DFT results

Cu3SrO4 (Pm-3n) | r²SCAN | net magnetic moment μ: 0.0 Bohr magnetons per atom
PdGeAs2 (R-3) | r2SCAN+rVV10 | net magnetic moment μ: 0.0 Bohr magnetons per atom
Pd3Ca2 (Immm) | r2SCAN+rVV10 | net magnetic moment μ: 0.0 Bohr magnetons per atom
SrSc4Mg5 (P4/mmm) | r²SCAN | net magnetic moment μ: 0.0 Bohr magnetons per atom